Calculated properties

Compound & Symmetry & System & Theory & Result \\
\hline
triclinic Hg₈Sb₃O₄F₁₅ & P1̄ & - & an independent-particle absorption spectrum (r²SCAN, shifted to HSE06's gap) & birefringence value (Δn) at λ = 589 nm 0.233; RI at 589 nm 1.92; calculated blueshift of the optical absorption onset from the electronic band gap 0.15 eV \\
cubic LiPaF₆ & Fm3̄m & gap: own, wavelength: 589, thickness: 500 & r²SCAN & birefringence value (Δn) at λ = 589 nm 0.000; Abbe value 40.0 \\
monoclinic InGa₂Se₃ & C2/m & - & an independent-particle absorption spectrum (r²SCAN+rVV10, shifted to HSE06's gap) & birefringence value (Δn) at λ = 589 nm 0.165; RI at 589 nm 2.97; calculated blueshift of the optical absorption onset from the electronic band gap 0.21 eV \\
monoclinic Na₃CdTcO₆ & C2 & - & an independent-particle absorption spectrum (r²SCAN, shifted to HSE06's gap) & birefringence value (Δn) at λ = 589 nm 0.531; RI at 589 nm 2.69; calculated blueshift of the optical absorption onset from the electronic band gap 0.01 eV \\
monoclinic Y₄CdBr₁₂ & C2/m & - & an independent-particle absorption spectrum (r²SCAN+rVV10, shifted to HSE06's gap) & birefringence value (Δn) at λ = 589 nm 0.157; RI at 589 nm 1.98; calculated blueshift of the optical absorption onset from the electronic band gap 0.50 eV \\
Cs2OsWO8 & I-42m & gap: own, wavelength: 589, thickness: 500 & r²SCAN & birefringence value (Δn) at λ = 589 nm 0.184 \\
AuSbO4 & Cmmm & - & an independent-particle absorption spectrum (r²SCAN+rVV10, shifted to HSE06's gap) & birefringence value (Δn) at λ = 589 nm 0.491; RI at 589 nm 2.21; calculated blueshift of the optical absorption onset from the electronic band gap 0.39 eV \\
tetragonal BaHgTe₂ & I4₁/amd & - & an independent-particle absorption spectrum (r²SCAN+rVV10, shifted to HSE06's gap) & birefringence value (Δn) at λ = 589 nm 0.552; RI at 589 nm 3.61; calculated blueshift of the optical absorption onset from the electronic band gap 0.29 eV \\
ScIn2Cl4F & P4/mmm & - & an independent-particle absorption spectrum (r²SCAN+rVV10, shifted to HSE06's gap) & birefringence value (Δn) at λ = 589 nm 0.015; RI at 589 nm 2.16; calculated blueshift of the optical absorption onset from the electronic band gap 0.07 eV \\
rhombohedral HfZrO₂Se₂ & R3 & - & an independent-particle absorption spectrum (r²SCAN, shifted to HSE06's gap) & birefringence value (Δn) at λ = 589 nm 0.002; RI at 589 nm 2.89; calculated blueshift of the optical absorption onset from the electronic band gap 0.49 eV \\
orthorhombic BaCuScTe₃ & Cmcm & - & an independent-particle absorption spectrum (r²SCAN+rVV10, shifted to HSE06's gap) & birefringence value (Δn) at λ = 589 nm 0.807; RI at 589 nm 3.67; calculated blueshift of the optical absorption onset from the electronic band gap 0.44 eV \\
Cd2PCl2 & P21/c & - & an independent-particle absorption spectrum (r²SCAN+rVV10, shifted to HSE06's gap) & birefringence value (Δn) at λ = 589 nm 0.049; RI at 589 nm 2.40; calculated blueshift of the optical absorption onset from the electronic band gap 0.77 eV \\